Simulation summary

r²SCAN+rVV10 run on SnBiAs2 in R3m finished: resistivity times mean free path along worst axis = 20.0 ×10⁻¹⁶ Ω m²
r2SCAN run on Sc2Ni2Sn in P4/mbm, (110) surface, ending in half a plane of Sc over 2 Sn and, on the other side, ending in half a plane of Sc over Ni finished: mean surface energy = 1.60 J/m², mean tensile surface stress averaged over directions = 1.2 N/m
r2SCAN run on Sr2Au4Zn3In in P-4m2 finished: resistivity times mean free path along worst axis = 28.3 ×10⁻¹⁶ Ω m²
r²SCAN+rVV10 shifted to the HSE06 gap run on AgInGeS4 in I-4 finished: refractive index at 589 nm (across c) = 2.56, refractive index at 589 nm (along c) = 2.50
r2SCAN run on strontianite (SrCO3) finished: lattice thermal conductivity in its best direction at 300 K by the Boltzmann equation in r2SCAN = 3.53 W/(m K)
r²SCAN+U+rVV10 run on CsWCl6(111) surface in C2/c, Cl termination above Cl, Cl, Cl and Cs finished: calculated gap at face = 1.33 eV
PBEsol run on SrCaSi in F-43m finished: lowest optical phonon at the zone centre (negative if imaginary) = 155.7 cm⁻¹
r2SCAN run on LaPdPtIn in R3m finished: width of hyperbolic range = 0.00 eV, mean interband ε2 from 800 to 2500 nm = 31